## Ga3Al5PAs7 [R3m], at 3 GPa
MVS results
theoretical VBM–CBM gap: 1.9 eV

## tetragonal MgMnPt$_2$ [P4/mmm]
DFT (r2SCAN) results
cell volume per atom: 15 Å3/atom

## orthorhombic AgZn$_6$Ga$_5$ [Pmmm]
DFT (r2SCAN) results
electric field gradient (EFG) V$_{zz}$ at silver nuclei: -1.76 ×10²¹ V/m²
asymmetry parameter of the electric field gradient at Ag: 0.12

## monoclinic Pd$_5$B$_2$ [C2/c]
DFT (r2SCAN) results
plasma energy: 4.20 eV
Fermi-surface rms average of v$_F$: 5.31 ×10⁵ m/s
interconnect figure of merit ρλ: 15.5 ×10⁻¹⁶ Ω m²
lowest Drude plasma frequency: 3.80 eV
largest intraband plasma frequency: 4.41 eV
product of resistivity and electron mean free path along the most favourable axis: 14.2 ×10⁻¹⁶ Ω m²

## tetragonal Pb$_9$TiO$_{11}$ [P4]
r²SCAN+rVV10 and r²SCAN results
electron Fröhlich coupling constant: 1.27
electron polaron stabilization energy: 67 meV
polaron mass for electrons: 0.61 m_e
hole Fröhlich coupling constant: 2.50
hole polaron stabilization energy: 134 meV
polaronic hole mass: 3.0 m_e

## Ce2Zn5Pb [Cmcm]
DFT (r2SCAN) results
plasma energy: 2.38 eV
Fermi-surface rms average of v$_F$: 2.96 ×10⁵ m/s
interconnect figure of merit ρλ: 30.3 ×10⁻¹⁶ Ω m²
lowest Drude plasma frequency: 1.35 eV
largest intraband plasma frequency: 3.41 eV
product of resistivity and electron mean free path along the most favourable axis: 16.2 ×10⁻¹⁶ Ω m²

## GaAl4PAs4 [Cm]
PET-OMAD-S (machine-learned potential) results
bulk modulus B: 69 GPa

## Ca2AgCuF8 [P-1], at 300 K
DFT (r2SCAN) results
50% quantile of the κ$_L$-weighted phonon frequency distribution: 54 cm^-1
90% quantile of the κ$_L$-weighted phonon frequency distribution: 206 cm^-1

## MnNbVO6 [Cm]
r²SCAN+U results
electric field gradient (EFG) V$_{zz}$ at manganese nuclei: -5.91 ×10²¹ V/m²
asymmetry parameter of the electric field gradient at Mn: 0.95
Mn quadrupolar coupling constant C$_Q$ (absolute value): 47.2 MHz
highest NQR transition frequency for Mn: 12.6 MHz
electric field gradient (EFG) V$_{zz}$ at niobium nuclei: 7.27 ×10²¹ V/m²
asymmetry parameter of the electric field gradient at Nb: 0.05

## HgBiSb [I4mm]
r²SCAN+rVV10 results
formation energy from the elements: 0.1 eV per atom

## Rb3Cu2HgF9 [C2]
r²SCAN+U results
Rb 4p electron count per atom (filled states): 6.0
Rb 4p-band center vs. VBM (occupied states): -8.30 eV
Cu 3d electron count per atom (filled states): 9.1
Cu 3d-band center vs. VBM (occupied states): -3.03 eV
Hg 5d electron count per atom (filled states): 9.9
Hg 5d-band center vs. VBM (occupied states): -4.49 eV

## hexagonal CsBeP [P6$_3$/mmc]
DFT (r2SCAN) results
shear modulus μ: 34 GPa
Young's modulus (Y): 81 GPa

## orthorhombic CsSnBi [C222$_1$], (1 1 0) surface plane
DFT (r2SCAN) results
surface energy per unit area: 0.2 J/m2

## monoclinic CaB$_5$O$_8$(OH)·H$_2$O [P2$_1$/c]
r²SCAN+rVV10 results
electric field gradient (EFG) V$_{zz}$ at calcium nuclei: -1.28 ×10²¹ V/m²
asymmetry parameter of the electric field gradient at Ca: 0.69
Ca quadrupolar coupling constant C$_Q$ (absolute value): 1.26 MHz
highest NQR transition frequency for Ca: 0.257 MHz

## rhombohedral Sr$_3$Ce(CO$_3$)$_3$(PO$_4$) [R3m]
r²SCAN+U results
theoretical VBM–CBM gap: 2.0 eV

## TiAuAl [P63/mmc], neutral Au vacancy, Au-rich
DFT (r2SCAN) results
defect formation enthalpy ΔH$_f$: 2.4 eV

## trigonal Mg$_3$Si$_4$(BF$_4$)$_6$F$_{16}$ [P$\bar{3}$]
hybrid DFT (HSE06) results
theoretical VBM–CBM gap: 10.4 eV

## monoclinic Tl$_2$HfSe$_3$ [P2$_1$/m], H$_{\mathrm{i}}$ center
r²SCAN+rVV10 with HSE06 band edges results
(+1/-1) transition level above the valence band: 0.43 eV
(+1/-1) transition level below the conduction band: 0.59 eV

## cubic Sn$_6$SiO$_8$ [F$\bar{4}$3m], (1 0 0) surface plane, outermost layer half a plane of Sn, subsurface 2 O, from the bulk band edges
hybrid DFT (HSE06) results
valence band maximum below the vacuum level: 4.7 eV

## monoclinic ZnIn$_2$GeN$_4$ [Pm]
DFT (PBEsol) results
cell volume per atom: 13 Å3/atom

## Sr2InO3F [P4/nmm]
DFT (r2SCAN) results
ΔE$_{hull}$: 76 meV atom⁻¹
E$_{coh}$: 5.00 eV per atom
ρ: 5.38 g/cm^3

## monoclinic Sr$_2$Ag$_2$ZrS$_5$ [C2/m], hole carriers
HSE06+SOC results
thermopower at 900 K for a doping level of 1e+18 cm⁻³: 601 μV K⁻¹
thermopower at 900 K for a doping level of 1e+19 cm⁻³: 415 μV K⁻¹
thermopower at 900 K for a doping level of 1e+20 cm⁻³: 228 μV K⁻¹
thermopower at 900 K for a doping level of 1e+21 cm⁻³: 100 μV K⁻¹

## strontium vanadate fluorapatite (Sr$_5$V$_3$O$_{12}$F)
DFT (r2SCAN) results
average on-site force constant of Sr: 109 N/m
average on-site force constant of V: 841 N/m
average on-site force constant of O: 233 N/m
average on-site force constant of F: 61 N/m

## orthorhombic LiRh$_3$Sn$_5$ [Pbcm]
DFT (r2SCAN) results
DOS at the Fermi level: 0.28 per eV per atom

## Ni3Si2O5(OH)4 [P31m]
hybrid DFT (HSE06) results
max abs(m) in Ni atomic spheres: 1.72 μB

## Rb3CrO8 [I-42m], on the lattice of K3CrO8
DFT (PBEsol) results
highest spin moment of any atom: 1.079 μB
E$_{MAE}$ (easy axis > 0): 0.002 meV atom⁻¹
K$_{MCA}$ (> 0 for an easy axis): 0.025 MJ/m³
orbital contribution to the magnetic moment of the most magnetic element: -0.029 μB

## tetragonal Li$_2$EuGeO$_4$ [I$\bar{4}$2m]
DFT (r2SCAN) results
average electron effective mass: 0.62 m_e

## cubic YInF$_6$ [Fm$\bar{3}$m]
hybrid DFT (HSE06) results
theoretical E$_g$ (direct): 8.29 eV
theoretical electronic band gap E$_g$ with SOC included: 8.28 eV

## monoclinic Tl$_2$BaNb$_2$O$_7$ [C2/m]
r²SCAN+rVV10 results
ΔE$_{hull}$: 0.0 meV atom⁻¹
E$_{coh}$: 5.94 eV per atom
ρ: 7.66 g/cm^3
ΔH$_f$ (incl. SOC): -2.544 eV per atom

## monoclinic C$_5$H$_5$ClCuN$_2$O$_3$ [C2/c]
r²SCAN+rVV10 results
shear modulus μ: 10.6 GPa
Young's modulus (Y): 27.9 GPa
transverse contraction ratio: 0.31
ρ: 2.25 g/cm^3
bulk modulus (K): 17.6 GPa
universal elastic anisotropy (A$_U$): 8.6

## CuNbO3 [P-1]
r²SCAN shifted to the HSE06 gap results
long-wavelength index of refraction: 2.53
optical dielectric constant: 6.39
n(589 nm): 2.87
birefringence Δn at long wavelengths: 0.335
birefringence Δn at 589 nm: 0.685
energy at which direct absorption first reaches 1 per micrometre: 2.55 eV

## tetragonal Ta$_2$Ni$_9$Au [P4/mmm]
DFT (r2SCAN) results
net magnetization: 0.0 μB/atom